compound  symmetry  method  result
LaAuF6  Fm-3m  SevenNet-l3i5 (machine-learned potential)  cell volume (Z = 4) 704.6 Å³; volume per atom 22.02 Å³
Ga$_{2}$Al$_{4}$Au$_{3}$La$_{3}$  Cm  DFT (PBEsol)  volume of the unit cell (24 atoms) 522.7 Å³
GaSr$_{2}$Te$_{4}$  P2$_{1}$/m  DFT (r2SCAN)  volume of the conventional unit cell (14 atoms) 478.7 Å³
Ge  -  GFN1-xTB (tight binding)  volume of the unit cell 195.2 Å³; number of atoms in the cell 8
ScBi3Ru2O9  C2/m  DFT (PBEsol)  conventional cell volume 384.6 Å³; number of atoms in the cell 30
Ta$_{2}$AlTe$_{4}$  P2$_{1}$/c  r²SCAN+rVV10  volume of the unit cell 740.3 Å³; number of formula units Z 4
Pd$_{7}$NiB$_{4}$  Cm  DFT (PBEsol)  unit-cell volume (Z = 2) 289.9 Å³
SnSiO$_{4}$  P$\bar{6}$m2  DFT (r2SCAN)  unit cell volume 267.3 Å³; number of atoms in the cell 12
Hg5SSe4  I4/mmm  TM  unit cell volume (20 atoms) 455.3 Å³
ZrNi6Al  P4/mmm  DFT (r2SCAN)  conventional cell volume (8 atoms) 94.90 Å³; volume per atom 11.86 Å³
In$_{4}$Sr$_{4}$AsP$_{3}$  Pm  DFT (PBEsol)  cell volume 326.3 Å³; number of formula units Z 1
AlCr$_{3}$N$_{2}$  P6$_{3}$/mmc  r²SCAN+rVV10  cell volume 128.7 Å³; number of atoms in the cell 12; volume per atom 10.72 Å³
CuCl$_{2}$  P4/mmm  PBEsol+D3(BJ)  unit cell volume (Z = 1) 69.94 Å³
wurtzite MgSe  P63mc  DFT (r2SCAN)  cell volume V (Z = 2) 104.8 Å³
BeCaAsH  P3m1  DFT (PBEsol)  cell volume V (4 atoms) 56.38 Å³
Ga$_{4}$SiAs$_{2}$S  I$\bar{4}$2m  HSE06+D3  volume of the conventional unit cell 344.0 Å³; number of atoms in the cell 16; volume per atom 21.50 Å³
Zn$_{4}$RhY  F$\bar{4}$3m  DFT (r2SCAN)  cell volume 371.0 Å³; number of formula units Z 4
ScSe$_{2}$  P$\bar{1}$  DFT (LDA)  unit cell volume 135.1 Å³; number of atoms in the cell 6
IrLa$_{5}$Se$_{4}$  I4/mmm  DFT (r2SCAN)  conventional cell volume (20 atoms) 566.2 Å³
LuFeGe2  Cmcm  hybrid DFT (HSE06)  cell volume V (16 atoms) 274.9 Å³
InB$_{3}$N$_{4}$  P$\bar{4}$3m  PET-OMat-S (machine-learned potential)  volume of the conventional unit cell 65.33 Å³; number of formula units Z 1; volume per atom 8.166 Å³
SrCoCl4  I41/a  r²SCAN+U+rVV10  conventional cell volume (24 atoms) 599.0 Å³
TiW2C2  Immm  BEEF-vdW  cell volume 118.5 Å³; number of atoms in the cell 10
Pt$_{6}$CrGe  I$\bar{4}$2m  DFT (PBE)  cell volume V 245.4 Å³; number of atoms in the cell 16
Pt$_{2}$SrGe  P6$_{3}$/mmc  MACE-MPA-0 (machine-learned potential)  unit-cell volume 177.7 Å³; number of formula units Z 2
GaVTa  Imma  DFT (r2SCAN)  unit cell volume (12 atoms) 181.8 Å³; volume per atom 15.15 Å³
LaSiSb  Cmcm  DFT (r2SCAN)  cell volume (Z = 4) 322.3 Å³; volume per atom 26.86 Å³
Cu$_{4}$Ag$_{5}$  Fmm2  EAM (force field)  volume of the unit cell (Z = 4) 532.9 Å³
Ga$_{4}$Cu$_{2}$P$_{2}$SeS$_{3}$  C2  r²SCAN+D3(BJ)-ATM  unit cell volume 466.8 Å³; number of formula units Z 2; volume per atom 19.45 Å³
ErTlP$_{2}$Se$_{6}$  P2$_{1}$  r²SCAN+rVV10  conventional cell volume (Z = 2) 512.8 Å³; volume per atom 25.64 Å³
Pt$_{2}$Si  I4/mmm  DFT (PBEsol)  cell volume V (Z = 2) 91.79 Å³
BiAlCo$_{2}$Ta$_{2}$  I$\bar{4}$2d  hybrid DFT (HSE06)  volume of the conventional unit cell 400.5 Å³; number of atoms in the cell 24